DFT results

Mn4C5 (space group I4/m)
functional: hybrid DFT (HSE06)
minimum optical phonon frequency ω_min at the Γ point (imaginary modes negative): 156.2 cm-1

AuAlS2 (space group P6_3/mmc)
functional: r2SCAN+D4
minimum optical phonon frequency ω_min at the Γ point (imaginary modes negative): 33.09 cm-1
mean clamped-ion dielectric constant: 7.100
n∞ (orientational average): 2.664
ne − no: 0.354

Cd2SnS2Te (space group P3m1)
functional: hybrid DFT (HSE06)
minimum optical phonon frequency ω_min at the Γ point (imaginary modes negative): 11.29 cm-1

Pb2HgZnS4 (space group P3m1), in the Cd2HgZnS4 lattice
functional: hybrid DFT (HSE06)
minimum optical phonon frequency ω_min at the Γ point (imaginary modes negative): -48.99 cm-1

KLiBe2P2 (space group P-3m1)
functional: DFT (PBEsol)
minimum optical phonon frequency ω_min at the Γ point (imaginary modes negative): 111.9 cm-1
mean clamped-ion dielectric constant: 7.879
n∞ (orientational average): 2.807

Y5Ag (space group P4/mmm)
functional: DFT (PBEsol)
minimum optical phonon frequency ω_min at the Γ point (imaginary modes negative): 59.21 cm-1
e-ph resistivity at 300 K (I ∥ ab): 45.96 uOhm cm
ρph(300 K) along c: 125.5 uOhm cm
dimensionless electron–phonon coupling λel-ph: 0.590
electron mean free path λ (300 K): 2.671 nm

ZnGa4P4S (space group R3m), (11-20) biaxial strain, ε∥ = +1.5%, ε⊥ = 0
functional: DFT (r2SCAN)
minimum optical phonon frequency ω_min at the Γ point (imaginary modes negative): 57.68 cm-1
mean clamped-ion dielectric constant: 8.664
n∞ (orientational average): 2.943

Zn3CdO2S2 (space group C2), (001) plane strained biaxially by +1%
functional: DFT (r2SCAN)
minimum optical phonon frequency ω_min at the Γ point (imaginary modes negative): 80.62 cm-1
mean clamped-ion dielectric constant: 5.403
n∞ (orientational average): 2.324

Be3CdZn3Se7 (space group R3m)
functional: DFT (PBEsol)
minimum optical phonon frequency ω_min at the Γ point (imaginary modes negative): 27.74 cm-1

NaGaO2 (space group I-42d)
functional: DFT (PBEsol)
minimum optical phonon frequency ω_min at the Γ point (imaginary modes negative): 142.2 cm-1
mean clamped-ion dielectric constant: 3.197
n∞ (orientational average): 1.788
ne − no: 0.028

Mg3Zn4O7 (space group R3m)
functional: DFT (PBEsol)
minimum optical phonon frequency ω_min at the Γ point (imaginary modes negative): 45.61 cm-1

HfTa2C3 (space group Immm)
functional: DFT (r2SCAN)
minimum optical phonon frequency ω_min at the Γ point (imaginary modes negative): 121.6 cm-1

PbGe2SSe2 (space group P-3m1)
functional: PET-MAD-S 1.6 (machine-learned potential)
minimum optical phonon frequency ω_min at the Γ point (imaginary modes negative): -93.68 cm-1

MgPd2Ag (space group P4/mmm)
functional: MACE-MPA-0 (machine-learned potential)
minimum optical phonon frequency ω_min at the Γ point (imaginary modes negative): 96.22 cm-1

C2H2N6O4 (space group P2_1/c)
functional: r2SCAN+D3(BJ)
minimum optical phonon frequency ω_min at the Γ point (imaginary modes negative): 38.87 cm-1

NaCa3Zn2 (space group P4mm)
functional: DFT (PBEsol)
minimum optical phonon frequency ω_min at the Γ point (imaginary modes negative): 49.37 cm-1

Hg2Mg4SeTe5 (space group P3m1)
functional: DFT (r2SCAN)
minimum optical phonon frequency ω_min at the Γ point (imaginary modes negative): 17.48 cm-1

MoRu2Zn (space group Fm-3m), external pressure of 10 GPa
functional: HISS
minimum optical phonon frequency ω_min at the Γ point (imaginary modes negative): 174.6 cm-1

Nb3Mo4Cu (space group I4/mmm)
functional: HSE12
minimum optical phonon frequency ω_min at the Γ point (imaginary modes negative): 92.58 cm-1

GeSi6C (space group P3m1)
functional: PET-OMAD-S (machine-learned potential)
minimum optical phonon frequency ω_min at the Γ point (imaginary modes negative): 65.89 cm-1

CuWS4 (space group P2/c)
functional: DFT (PBEsol)
minimum optical phonon frequency ω_min at the Γ point (imaginary modes negative): -76.05 cm-1

SrZnAgSn2 (space group I-4m2)
functional: DFT (PBEsol)
minimum optical phonon frequency ω_min at the Γ point (imaginary modes negative): -30.01 cm-1

monoclinic Cu2SiS3 (space group Cc)
functional: hybrid DFT (HSE06)
minimum optical phonon frequency ω_min at the Γ point (imaginary modes negative): 64.83 cm-1

Cd4PbS4Se (space group R3m), on the lattice of Cd4HgS4Se
functional: hybrid DFT (HSE06)
minimum optical phonon frequency ω_min at the Γ point (imaginary modes negative): -26.74 cm-1